Calculated properties

As1 K1 Mn1 [P4/nmm] by r2SCAN+rVV10 -> energy above hull (E$_{hull}$) 0.0 meV per atom, atomization energy per atom 3.17 eV per atom, mass per unit volume 3.86 g/cm3